First-principles data

Formula  Symmetry  Theory  Remark  E<sub>mix</sub> (ref. Mg<sub>2</sub>Sn<sub>2</sub>Se<sub>3</sub>Te and Zn<sub>2</sub>Sn<sub>2</sub>Se<sub>3</sub>Te, both Cm) [meV/atom]
ordered Mg<sub>0.5</sub>Zn<sub>0.5</sub>SnSe<sub>1.5</sub>Te<sub>0.5</sub>  Cm  HSE06  doubtful: the cell and its end members may not have kept one structure  3.313